First-principles data

[rMS-RPBEl] AgAlSSe in #24: alloy formation enthalpy from the I-42d parent compounds AgAlSe2 and AgAlS2 = 5.595 meV/atom